At the AM05 level, Ba<sub>2</sub>HO<sub>3</sub>V in Immm shows a magnetic moment of 0.00 μB per formula unit.
At the LDA+U level, Al<sub>2</sub>Cl<sub>4</sub>CrMnO<sub>4</sub> in Fmm2 (remark: another spin order may be lower) shows a total magnetization per formula unit of 7.00 μB.
According to r²SCAN, CoPdRhS<sub>4</sub> in Imma has a magnetic moment per formula unit of 0.00 μB.
According to r2SCAN+U, CrF<sub>6</sub>LiZn in P312 has a net magnetic moment of 3.00 μB per formula unit.
According to r²SCAN, Ga<sub>2</sub>GeMn<sub>2</sub> in P-3m1 (remark: another spin order may be lower) has a total magnetization per formula unit of 5.13 μB.
At the r2SCAN+rVV10 level, FePt2Ni2 in Imm2 (remark: another spin order may be lower) shows a magnetic moment of 5.31 μB/formula unit.
According to r2SCAN+rVV10, Cr<sub>2</sub>Te<sub>3</sub>V in P6<sub>3</sub>/mcm has a net magnetic moment of 8.00 μB per formula unit.
At the HSE06 level, Cl<sub>6</sub>GaTi in R3 (remark: another spin order may be lower) shows a total magnetic moment of 1.00 μB/formula unit.
According to r²SCAN, IrMnY in Imma has a magnetic moment of 0.00 μB/formula unit.
According to r2SCAN+U+rVV10, Cu<sub>4</sub>O<sub>24</sub>RuUV<sub>6</sub> in P2<sub>1</sub>/c has a magnetic moment per formula unit of 8.00 μB.
According to r2SCAN+D4, (NO2)BrF6 in R-3 has a total spin moment per formula unit of 0.00 μB.
According to r²SCAN, tetragonal NbRu has a total magnetic moment of 0.4 μB per formula unit.